{"formula": "NaInO", "sg": "C2/m, monoclinic", "xc": "optB86b-vdW", "net spin moment [μB/atom]": 0.00}
{"formula": "Li2Cu2IrO6", "sg": "C2/m, monoclinic", "xc": "r²SCAN+U", "net spin moment [μB/atom]": 0.00}
{"formula": "HfTi2VO8", "sg": "C222, orthorhombic", "case": "+0.8% biaxial strain in the (100) plane", "xc": "DFT-PBEsol", "net spin moment [μB/atom]": 0.08}
{"formula": "Cd3GaCr8AsS15", "sg": "Pm", "xc": "DFT-r2SCAN", "net spin moment [μB/atom]": 0.86}
{"formula": "NpPd2Si2", "sg": "I4/mmm", "xc": "DFT-r2SCAN", "remark": "not the ground state", "net spin moment [μB/atom]": 0.80}
{"formula": "Cs2AcF6", "sg": "P-62m, hexagonal", "xc": "DFT-r2SCAN", "net spin moment [μB/atom]": 0.11}
{"formula": "RbMnSb", "sg": "P4/nmm, tetragonal", "xc": "r²SCAN+rVV10", "net spin moment [μB/atom]": 0.00}
{"formula": "Fe6CuAlC", "sg": "F-43m", "xc": "DFT-r2SCAN", "net spin moment [μB/atom]": 1.64}
{"formula": "barium cobaltite (BaCoO3)", "sg": "Cmcm, orthorhombic", "xc": "r²SCAN+U", "net spin moment [μB/atom]": 0.00}
{"formula": "Zr9S2", "sg": "I4_1/amd, tetragonal", "xc": "DFT-r2SCAN", "net spin moment [μB/atom]": 0.00}
{"formula": "Li4NiSeO6", "sg": "C2", "xc": "r²SCAN+U", "net spin moment [μB/atom]": 0.17}
{"formula": "CaZrN2", "sg": "R-3m, rhombohedral", "xc": "DFT-HSE06", "net spin moment [μB/atom]": 0.00}
{"formula": "Gd3Co", "sg": "Pnma, orthorhombic", "xc": "DFT-r2SCAN", "net spin moment [μB/atom]": 0.00}
{"formula": "LuNi2", "sg": "Fd-3m, cubic", "case": "on the lattice of ScNi2", "xc": "DFT-PBEsol", "net spin moment [μB/atom]": 0.00}
{"formula": "Ca2Co2Rh3B4", "sg": "Fmmm, orthorhombic", "xc": "DFT-r2SCAN", "net spin moment [μB/atom]": 0.00}
{"formula": "CdMnO2", "sg": "I-42d, tetragonal", "xc": "r²SCAN+U", "net spin moment [μB/atom]": 0.00}